Calculated properties

With r2SCAN, we obtain for Zr4CuGe (I422, tetragonal) a CIE L* of 77, a CIE a* of 2, a color parameter b* of 2 and a CIELAB chroma C* of 3.
Calculations on Ag2Sb3S6 (C2/m, monoclinic) with r2SCAN yield a CIE L* of 71, a CIE a* of -1, a color parameter b* of -4 and a CIELAB chroma C* of 4.
With r2SCAN, we obtain for ZrCuIn (Cmcm, orthorhombic) a CIE L* of 76, a CIE a* of 1, a color parameter b* of 2 and a CIELAB chroma C* of 2.
With r2SCAN, we obtain for Y6C2ON2 (C2/m, monoclinic) a CIE L* of 61, a CIE a* of 0.00, a color parameter b* of 6 and a CIELAB chroma C* of 6.
Calculations on Ni9Ge4B2 (I-42m, tetragonal) with r2SCAN yield a CIE L* of 78, a CIE a* of 1, a color parameter b* of 6 and a CIELAB chroma C* of 6.
With r2SCAN, we obtain for Ca5Au4Bi (P4/mmm, tetragonal) a CIE L* of 83, a CIE a* of 3, a color parameter b* of 23 and a CIELAB chroma C* of 23.
Calculations on Y2Ni2Ir2P3 (I-4m2, tetragonal) with r2SCAN yield a CIE L* of 73, a CIE a* of 2, a color parameter b* of -2 and a CIELAB chroma C* of 2.
With r2SCAN, we obtain for RuZn15 (P-6m2, hexagonal) a CIE L* of 83, a CIE a* of -3, a color parameter b* of -5 and a CIELAB chroma C* of 5.
Calculations on Hf3Pd2PtAl3 (P-6, hexagonal) with r2SCAN yield a CIE L* of 79, a CIE a* of -2, a color parameter b* of 2 and a CIELAB chroma C* of 3.
Calculations on Ni3Cu (Pmm2) with r2SCAN yield a CIE L* of 86, a CIE a* of 0.00, a color parameter b* of 5 and a CIELAB chroma C* of 5.
With r2SCAN, we obtain for BaPtSn4 (Cmcm, orthorhombic) a CIE L* of 83, a CIE a* of 2, a color parameter b* of 3 and a CIELAB chroma C* of 4.
With r2SCAN, we obtain for Cr2CoRh (I4/mmm, tetragonal) a CIE L* of 81, a CIE a* of 1, a color parameter b* of -2 and a CIELAB chroma C* of 2.
Calculations on Ag5ScSe4 (C2/m, monoclinic) with r2SCAN yield a CIE L* of 68, a CIE a* of -1, a color parameter b* of 3 and a CIELAB chroma C* of 3.
Calculations on Hf4C2BiSe (P-6m2, hexagonal) with r2SCAN yield a CIE L* of 78, a CIE a* of -3, a color parameter b* of 7 and a CIELAB chroma C* of 8.
Calculations on Hf4NbN5 (I4/m, tetragonal) with r2SCAN yield a CIE L* of 93, a CIE a* of -1, a color parameter b* of 6 and a CIELAB chroma C* of 6.
With r²SCAN+rVV10, we obtain for Pt3GeBi5 (P31m) a CIE L* of 83, a CIE a* of -2, a color parameter b* of 1 and a CIELAB chroma C* of 2.